Calculated properties

revPBE+D3 run on PbCu2O2 (lead copper oxide) (space group No. 15) finished: volume of the conventional unit cell = 291.6 Å³, number of atoms in the cell = 20
r2SCAN+rVV10 run on Na2Sb2B2O7 (space group No. 164) finished: volume of the conventional unit cell (Z = 1) = 156.3 Å³
PET-OMat-S (machine-learned potential) run on HfCoNiSi2 (hafnium cobalt nickel silicide) (space group No. 119) finished: volume of the conventional unit cell (10 atoms) = 134.4 Å³, volume per atom = 13.44 Å³
MACE-MPA-0 (machine-learned potential) run on KLaTa2O6 (space group Fm-3m) finished: volume of the conventional unit cell = 528.2 Å³, number of atoms in the cell = 40, volume per atom = 13.21 Å³
r2SCAN run on SrMgPCl (space group P3m1) finished: volume of the conventional unit cell = 107.0 Å³, number of formula units Z = 1
r2SCAN run on LaBiO4 (lanthanum bismuth oxide) (space group No. 88) finished: volume of the conventional unit cell = 359.8 Å³, number of atoms in the cell = 24
SevenNet-l3i5 (machine-learned potential) run on BaLaTi2N5 (barium lanthanum titanium nitride) (space group No. 123) finished: volume of the conventional unit cell = 129.8 Å³, number of atoms in the cell = 9
MACE-MPA-0 (machine-learned potential) run on LaAl2Ge2 (space group P-3m1) finished: volume of the conventional unit cell = 113.4 Å³, number of formula units Z = 1
r2SCAN run on LiPt2In (space group I4/mmm) finished: volume of the conventional unit cell = 123.8 Å³, number of formula units Z = 2
r2SCAN+rVV10 run on Rb2LiInI6 (rubidium lithium indium iodide) (space group No. 148) finished: volume of the conventional unit cell (hexagonal axes) = 1175 Å³, number of formula units Z = 3
r2SCAN run on MnSi62S (space group No. 160) finished: volume of the conventional unit cell (hexagonal axes, Z = 3) = 3878 Å³, volume per atom = 20.20 Å³
r2SCAN+rVV10 run on Nb3TeCl7 (space group No. 164) finished: volume of the conventional unit cell (Z = 2) = 520.3 Å³
PET-OMat-S (machine-learned potential) run on Pd-Pt-Cu compound PdPtCu6 (space group No. 225) finished: volume of the conventional unit cell (32 atoms) = 409.6 Å³, volume per atom = 12.80 Å³
PET-MAD-S 1.6 (machine-learned potential) run on Al2InAsP2 (space group No. 8) finished: volume of the conventional unit cell (Z = 2) = 274.9 Å³
MACE-MPA-0 (machine-learned potential) run on CeCo2B2C (space group I4/mmm) finished: volume of the conventional unit cell (12 atoms) = 130.0 Å³
r2SCAN run on SnZn2GeAsSb3 (space group No. 1) finished: volume of the conventional unit cell = 227.4 Å³, number of formula units Z = 1